{"formula": "K2NaZnF6", "sg": "Fm-3m", "xc": "rMS-RPBEl", "formation energy [eV atom⁻¹]": -2.25}
{"formula": "LiMg2InTe4", "sg": "I-42m", "xc": "HSE", "formation energy [eV atom⁻¹]": -0.90}
{"formula": "ordered In0.25Ga0.5Al0.25Sb", "sg": "Amm2", "xc": "r2SCAN+D3(BJ)-ATM", "formation energy [eV atom⁻¹]": -0.20}
{"formula": "CsO4I", "sg": "F-43m", "xc": "DFT-LDA", "formation energy [eV atom⁻¹]": -0.75}
{"formula": "Ga6AlAs7", "sg": "I-4m2", "xc": "PET-OMat-S (machine-learned potential)", "formation energy [eV atom⁻¹]": -0.35}
{"formula": "Er6CrCoGa", "sg": "Immm", "xc": "GGA-PBE", "formation energy [eV atom⁻¹]": -0.14}
{"formula": "SiSeS", "sg": "P21/c", "xc": "vdW-DF-cx", "formation energy [eV atom⁻¹]": -0.53}
{"formula": "ordered AgSn0.5Ge0.5Se2", "sg": "Pmn21", "xc": "r2SCAN+rVV10", "formation energy [eV atom⁻¹]": -0.26}
{"formula": "BeZnSeTe", "sg": "R3m", "xc": "HSE", "formation energy [eV atom⁻¹]": -0.62}
{"formula": "Mg2ZnF6", "sg": "P42/mnm", "xc": "r²SCAN", "formation energy [eV atom⁻¹]": -3.42}
{"formula": "Y2Co3NiSi4", "sg": "C222", "xc": "r²SCAN", "remark": "doubtful: it includes the strain energy of another functional's geometry", "formation energy [eV atom⁻¹]": -0.80}
{"formula": "Cd3BeS2Te2", "sg": "R3m", "xc": "GGA-PBEsol", "formation energy [eV atom⁻¹]": -0.49}